DFT results

We ran MACE-MPA-0 (machine-learned potential) on AlFe$_{5}$V$_{2}$ (C222) and found that its unit cell volume is 189.0 Å³, its number of formula units Z is 2 and its volume per atom is 11.81 Å³.
We ran SevenNet-0+D3(BJ) (machine-learned potential) on GeH$_{4}$I$_{3}$N (R3) (remark: doubtful: it relaxed to a cell whose proportions differ from the given one's by over 8%) and found that its unit cell volume (hexagonal axes) is 576.5 Å³ and its number of formula units Z is 3.
When Ba$_{3}$EuF$_{32}$La$_{8}$ (P1) is calculated with PBE0, the unit cell volume is 645.0 Å³, the number of atoms in the cell is 44 and the volume per atom is 14.66 Å³.
When Pd$_{5}$Ta$_{4}$Zn (Cmmm) is calculated with r2SCAN, the unit cell volume is 316.5 Å³ and the number of atoms in the cell is 20.
We ran HSE06 on AsS$_{2}$ScSr$_{2}$ (I4/mmm) and found that its unit cell volume (12 atoms) is 298.8 Å³.
We ran MACE-MPA-0 (machine-learned potential) on MnPd$_{6}$Pt$_{2}$ (C2/m) (remark: not the ground state) and found that its unit cell volume is 276.2 Å³, its number of formula units Z is 2 and its volume per atom is 15.34 Å³.
We ran r2SCAN on Sr3NiC4 (C2/m) and found that its unit cell volume (16 atoms) is 289.1 Å³.
We ran SevenNet-0 (machine-learned potential) on Bi$_{2}$LiO$_{6}$Sc (R3) and found that its unit cell volume (hexagonal axes, 30 atoms) is 418.6 Å³.